Computed values

RS-DDH gives Lu2BaO4 (space group #227) a computed band gap of 5.28 eV. DFT (r2SCAN) gives AuNi2Sc6 (space group #71) a computed band gap of 0.00 eV. hybrid DFT (HSE06) predicts that NiRu5W2 (space group #38) (-1% biaxial strain in the (001) plane) has a computed band gap of 0.00 eV. hybrid DFT (HSE06) predicts that CuBa2F6 (space group #64) has a computed band gap of 4.75 eV. DFT (r2SCAN) gives Hg3Ba3Sb4 (space group #220) a computed band gap of 0.19 eV. hybrid DFT (HSE06) gives ScCuCsCl5 (space group #15) a computed band gap of 3.14 eV. r2SCAN+D3(BJ) predicts that C3Se2 (space group #64) (on the lattice of C3S2) has a computed band gap of 1.38 eV. hybrid DFT (HSE06) predicts that IrRhMg2O8 (space group #65) has a computed band gap of 0.48 eV. hybrid DFT (HSE06) predicts that the (10-10) surface of Ga4NiPd2Ca (space group #166) (6.0 Å film) has a computed band gap of 0.00 eV. hybrid DFT (HSE06) gives Ce2SeS2 (space group #71) a computed band gap of 2.85 eV. DFT (LDA) gives InAl2Co6Hf3 (space group #71) a computed band gap of 0.00 eV. r2SCAN+rVV10 gives TcC3O3Cl (space group #217) a computed band gap of 3.33 eV. hybrid DFT (HSE06) predicts that ScHo3O6 (space group #148) (remark: 4f levels left out) has a computed band gap of 6.09 eV. hybrid DFT (HSE06) predicts that K3Lu(PO4)2 (potassium lutetium double phosphate) (space group #11) has a computed band gap of 6.87 eV. DD-r2SCANH with spin-orbit coupling predicts that InSbO3 (space group R-3) has a computed band gap of 1.84 eV. DFT (r2SCAN) predicts that TlAuPd2 (space group #131) (at 2 GPa) has a computed band gap of 0.00 eV. HSE03 gives B1 cadmium selenide a computed band gap of 0.19 eV. As measured, CdSe (hexagonal, point group 6mm) has a band gap of 1.75 eV (single crystal, 298 K, direct). hybrid DFT (HSE06) predicts that RbClF (space group #139) has a computed band gap of 4.57 eV. GW (G₀W₀@HSE06) gives Ge2As2Te5 (space group #164) a computed band gap of 0.52 eV. DFT (r2SCAN) predicts that PtFeZr2Sb2 (space group #122) has a computed band gap of 1.20 eV. hybrid DFT (HSE06) gives Pa2Tl3LiSe6 (space group #12) a computed band gap of 1.99 eV. hybrid DFT (HSE06) gives Pt2SSe2Te (space group #156) a computed band gap of 0.37 eV. r2SCAN+SOC gives the (10-10) surface of Sc6RuGa2 (space group P-62m) (19.8 Å film) a computed band gap of 0.00 eV. GW (G₀W₀@r2SCAN) gives YHf6N9 (space group R-3) (start: r²SCAN) a computed band gap of 2.71 eV.